First-principles data

With HSE06 with spin–orbit coupling, we obtain for holes in CsPt<sub>2</sub>Se<sub>3</sub> in #166 a Seebeck coefficient S at T = 300 K and doping concentration 1e+18 cm⁻³ of 625 μV/K, a Seebeck coefficient S at T = 300 K and doping concentration 1e+19 cm⁻³ of 428 μV/K, a Seebeck coefficient S at T = 300 K and doping concentration 1e+20 cm⁻³ of 236 μV/K and a Seebeck coefficient S at T = 300 K and doping concentration 1e+21 cm⁻³ of 81 μV/K.